Task: estimate the r2SCAN with HSE06 band edges result for a Cd-for-In substitution in In3PO4 (#173) (remark: further charges may be stable).
Answer: unpaired electrons (charge 0) 1 and unpaired electrons (charge -1) 0.00

Q: What does r2SCAN+rVV10 with HSE06 band edges give for a Cr-for-In substitution in Ba2InSbSe5 (#36) (remark: further charges may be stable; By its imaginary polar vibration the perfect crystal would distort at 0 K, and these numbers are for the undistorted form)?
A: The unpaired electrons (charge +1) is 2, the unpaired electrons (charge 0) is 3, the unpaired electrons (charge -1) is 4 and the unpaired electrons (charge -2) is 5.

Task: estimate the r2SCAN with HSE06 band edges result for an O-for-Se substitution in dzharkenite (FeSe2).
Answer: unpaired electrons (charge +2) 2 and unpaired electrons (charge 0) 0.00

Task: estimate the r2SCAN with HSE06 band edges result for a vacant O site in Sn(SO3)2 (#14) (4e site (0.27, 0.16, 0.21)).
Answer: unpaired electrons (charge +2) 0.00, unpaired electrons (charge +1) 1, unpaired electrons (charge 0) 0.00, unpaired electrons (charge -1) 1 and unpaired electrons (charge -2) 0.00

Task: estimate the r2SCAN with HSE06 band edges result for La on Ba's site in BaSb2B2O7 (R32) (remark: further charges may be stable).
Answer: unpaired electrons (charge +1) 0.00 and unpaired electrons (charge 0) 1

Task: estimate the r2SCAN with HSE06 band edges result for a Ta-for-W substitution in Ba3W2O9 (#167).
Answer: unpaired electrons (charge 0) 1 and unpaired electrons (charge -1) 0.00

Task: estimate the r2SCAN+rVV10 with HSE06 band edges result for a Co-for-Mg substitution in Na14Mg2Te9 (#147).
Answer: unpaired electrons (charge +1) 4, unpaired electrons (charge 0) 3 and unpaired electrons (charge -1) 2

Task: estimate the r2SCAN with HSE06 band edges result for a N antisite on the S site in sodalite-type Mg4P6N12S.
Answer: unpaired electrons (charge 0) 1 and unpaired electrons (charge -1) 0.00

Q: What does r2SCAN+rVV10 with HSE06 band edges give for interstitial N in h-BN (P63/mmc)?
A: The unpaired electrons (charge +1) is 2, the unpaired electrons (charge 0) is 1, the unpaired electrons (charge -1) is 0.00 and the unpaired electrons (charge -3) is 0.00.

Q: What does r2SCAN with HSE06 band edges give for Ir on Ge's site in zinc-blende GeSi (F-43m)?
A: The unpaired electrons (charge +1) is 0.00, the unpaired electrons (charge 0) is 1 and the unpaired electrons (charge -1) is 0.00.

Q: What does r2SCAN with HSE06 band edges give for the Zr self-interstitial in SrZr(PO4)2 (#2)?
A: The unpaired electrons (charge +4) is 0.00, the unpaired electrons (charge +3) is 1, the unpaired electrons (charge +2) is 0.00, the unpaired electrons (charge +1) is 1 and the unpaired electrons (charge -1) is 1.

Task: estimate the r2SCAN with HSE06 band edges result for the Se self-interstitial in ordered ZnSe0.875S0.125 (#216).
Answer: unpaired electrons (charge +2) 0.00, unpaired electrons (charge +1) 1 and unpaired electrons (charge 0) 0.00

Q: What does r2SCAN+rVV10 with HSE06 band edges give for an Al-for-Mg substitution in ordered MgTe0.25Se0.75 (#160) (at (0, 0, 0), Wyckoff 3a) (remark: further charges may be stable)?
A: The unpaired electrons (charge +1) is 0.00 and the unpaired electrons (charge 0) is 1.

Task: estimate the r2SCAN with HSE06 band edges result for a C-for-N substitution in ZnAl2GeN4 (#121).
Answer: unpaired electrons (charge +2) 1, unpaired electrons (charge +1) 2, unpaired electrons (charge 0) 1 and unpaired electrons (charge -1) 0.00

Q: What does r2SCAN with HSE06 band edges give for a W-for-Ta substitution in Li2TaNbO6 (#146) (remark: further charges may be stable)?
A: The unpaired electrons (charge +1) is 0.00 and the unpaired electrons (charge 0) is 1.

Task: estimate the r2SCAN with HSE06 band edges result for the As self-interstitial in ordered In0.125Ga0.875As (#216).
Answer: unpaired electrons (charge +1) 0.00, unpaired electrons (charge 0) 1 and unpaired electrons (charge -1) 0.00